Calculated properties

Q: What does r2SCAN+rVV10 give for the (001) surface of Cu2HgGeTeSe3 (Cm)?
A: The surface energy per unit area is 0.44 J/m2.

Q: What does GGA-PBEsol give for the Mg-La compound MgLa2 (Cmcm)?
A: The computed electronic band gap is 0.00 eV.

Q: What does r²SCAN give for the La-Au-In compound LaAu6In2 (Immm)?
A: The plasma energy is 4.26 eV, the r.m.s. Fermi speed is 6.76 ×10⁵ m/s, the interconnect figure of merit ρλ is 19.5 ×10⁻¹⁶ Ω m², the ωp,min is 4.09 eV, the maximum Drude plasma frequency is 4.56 eV and the ρλ along the most favorable axis is 16.7 ×10⁻¹⁶ Ω m².

Task: estimate the r2SCAN + spin-orbit coupling result for p-type conduction in titanium rhodium arsenide (TiRhAs) (F-43m) (remark: The undoped crystal's own electrons and holes change the coefficient by 10 μV/K or more up to 10¹⁸ per cm³ at 900 K, and the second set's often at heavier doping and lower temperature too. Those values hang on the gap, and on giving electrons and holes the same relaxation time. r2SCAN usually makes a gap too narrow. HSE06 gives these bands a gap of 1.59 eV).
Answer: (S²σ/τ)_max at T = 300 K subject to abs(S) ≥ 100 μV/K 13 ×10¹⁰ W/(m K² s)

Q: What does r²SCAN give for Y3Ag2In4 (C2/m)?
A: The electric field gradient (EFG) Vzz at silver nuclei is 11.8 ×10²¹ V/m² and the EFG asymmetry parameter η at the Ag site is 0.12.

Task: estimate the r²SCAN result for the Co-Zn-Sn compound Co2ZnSn (Fm-3m).
Answer: minimum Co–Sn interatomic distance 2.58 Å and minimum Co–Zn interatomic distance 2.58 Å

Task: estimate the r²SCAN result for skutterudite SrRu4Sb12.
Answer: bulk modulus K 101 GPa

Task: estimate the r2SCAN+U result for sodium thallium nickel fluoride (NaTlNiF6) (P-31c) (remark: the magnetic order is undecided).
Answer: magnetization M 0.22 μ_B/atom

Task: estimate the HSE result for C9H9ClO3 (P21).
Answer: computed electronic band gap 4.30 eV

Q: What does PET-OMat-S (machine-learned potential) give for neutral V_H in potassium barium cobalt hydride (KBaCoH6) (F-43m) (relative to the pure elements, supercell of 36 atoms)?
A: The ΔEf is 1.26 eV.

Q: What does r2SCAN+rVV10 give for PdSeO3 (P21/m) (ε_biax = -0.8% in the (001) plane) (remark: without LO-TO splitting)?
A: The maximum zone-center phonon frequency (no LO-TO splitting) is 777 cm^-1.

Q: What does r²SCAN give for Gd2ZnTiO6 (P21/c)?
A: The max. phonon frequency is 689 cm^-1, the centroid of the phonon DOS is 319 cm^-1, the TD derived from the average phonon frequency is 611 K, the maximum phonon gap width Δω_max is 25 cm^-1, the E_ZPE is 59.2 meV/atom and the isochoric specific heat capacity (298 K) is 0.382 J/g·K.

Q: What does r2SCAN+rVV10 give for PHSF2 (P21/c)?
A: The bulk modulus K is 10 GPa.

Task: estimate the r2SCAN with HSE06 band edges result for S on Hg's site in Mg3HgS4 (Pmn21).
Answer: 300 K emission peak width (FWHM) for capture of a VBM hole by the -1 charge state 0.55 eV

Task: estimate the DD-RSH-CAM result for N vacancy in alpha-Si3N4 (P31c) (site 2a at 0 0 0.29).
Answer: 300 K emission peak width (FWHM) for capture of a VBM hole by the -1 charge state 0.72 eV

Task: estimate the r2SCAN+D3(BJ)-ATM result for aluminum tungsten oxide (Al2WO6) (P-31m) (ε_biax = -3.6% in the (0001) plane).
Answer: strain energy 40.66 meV/atom and mean in-plane normal stress in the tension-positive convention -20.39 GPa

Task: estimate the r²SCAN result for lanthanum aluminum titanium sulfide (La3AlTiS7) (P63).
Answer: magnetization M 0.17 μ_B/atom

Q: What does r²SCAN give for CaGa2GeO6 (C2/c)?
A: The electron effective mass for density of states calculations is 0.38 m0, the conduction-band effective DOS at 300 K is 5.9e+18 cm⁻³, the E_CB2 − E_CB1 is 2.48 eV, the hole effective mass mp* is 10 m0, the mdh* is 11 m0 and the valence band effective density of states Nv at 300 K is 8.5e+20 cm⁻³.

Q: What does GGA-PBEsol give for ordered Ga0.5Al0.5N (R3m)?
A: The cell volume per atom is 10.9 A^3/atom.

Q: What does r²SCAN give for the La-In-Ga-Sn compound LaInGaSn (Pmmm)?
A: The ΔEf is -0.56 eV atom⁻¹.

Q: What does HSE give for S_F in magnesium gold fluoride (MgAu2F8) (P21/c) (crystallographic site 4e, x/a = 0.43, y/b = 0.7, z/c = 0.28)?
A: The (+/0) CTL above the VBM is 1.71 eV, the (+/0) CTL below the CBM is 2.47 eV, the (0/-) CTL above the VBM is 3.65 eV and the (0/-) CTL below the CBM is 0.53 eV.

Task: estimate the HSE result for Mn_Ti in amorphous TiO (atomic ratio Ti:O = 33.3:66.7) (⟨…⟩ over sites) (remark: this method missed its lab check; a learned potential made the glass).
Answer: vertical transition level (0 → -1) relative to the valence band maximum 3.46 eV, vertical (Franck–Condon) 0 → -1 transition level below the CBM 0.78 eV, vertical transition level (-1 → 0) relative to the valence band maximum 0.62 eV and vertical (Franck–Condon) -1 → 0 transition level below the CBM 3.63 eV

Task: estimate the r2SCAN+rVV10 result for amorphous tin silicon oxide (Si/(Sn+Si) = 0.28) (remark: a learned potential made the glass).
Answer: volumetric mass density 5.171 g/cm^3, Young's modulus 93.752 GPa, average cation coordination number 5.200, mean bond distance 1.966 Å and E_form -2.022 eV atom⁻¹

Task: estimate the r2SCAN+rVV10 result for C12H12CuN10O2 (P21/c).
Answer: energy above the convex hull 246 meV/atom, cohesive energy of the solid 4.89 eV atom⁻¹ and ρ_calc 1.84 g/cm^3